{"compound": "LaYCu2O2S2", "space_group": "P4mm", "method": "r²SCAN", "mean force-constant self-term for La [N/m]": 205, "mean force-constant self-term for Y [N/m]": 191, "mean force-constant self-term for Cu [N/m]": 36, "mean force-constant self-term for O [N/m]": 174, "mean force-constant self-term for S [N/m]": 99}
{"compound": "Ca3LaP3", "space_group": "P213", "method": "r²SCAN", "mean force-constant self-term for Ca [N/m]": 75, "mean force-constant self-term for La [N/m]": 114, "mean force-constant self-term for P [N/m]": 92}
{"compound": "Ba3SrTe4", "space_group": "Cmmm", "method": "r²SCAN+rVV10", "mean force-constant self-term for Ba [N/m]": 62, "mean force-constant self-term for Sr [N/m]": 51, "mean force-constant self-term for Te [N/m]": 57}
{"compound": "O6 Sc3 Y1", "space_group": "Ia-3", "method": "r²SCAN", "mean force-constant self-term for Y [N/m]": 272, "mean force-constant self-term for Sc [N/m]": 249, "mean force-constant self-term for O [N/m]": 184}
{"compound": "C2 Cl1 Cs1 N2 Ni1", "space_group": "I4/mmm", "method": "r²SCAN", "mean force-constant self-term for Cs [N/m]": 19, "mean force-constant self-term for Ni [N/m]": 276, "mean force-constant self-term for C [N/m]": 731, "mean force-constant self-term for N [N/m]": 672, "mean force-constant self-term for Cl [N/m]": 44}
{"compound": "Co3 Fe2", "space_group": "I4/mmm", "method": "r²SCAN", "mean force-constant self-term for Fe [N/m]": 195, "mean force-constant self-term for Co [N/m]": 186}
{"compound": "Lu6 O12 U1", "space_group": "R-3", "method": "r²SCAN", "mean force-constant self-term for Lu [N/m]": 243, "mean force-constant self-term for U [N/m]": 664, "mean force-constant self-term for O [N/m]": 182}
{"compound": "Ba2 H7 O7 Tl1", "space_group": "C2/c", "method": "r²SCAN", "mean force-constant self-term for Tl [N/m]": 239, "mean force-constant self-term for Ba [N/m]": 99, "mean force-constant self-term for O [N/m]": 320, "mean force-constant self-term for H [N/m]": 264}